LDA run on MgCuO₂ (P4mm) (remark: doubtful: it relaxed to a cell whose proportions differ from the given one's by over 8%) finished: unit-cell volume = 133.6 Å³, number of formula units Z = 3
vdW-DF-cx run on D8₈ Mn₅Si₃ finished: unit cell volume (Z = 2) = 179.2 Å³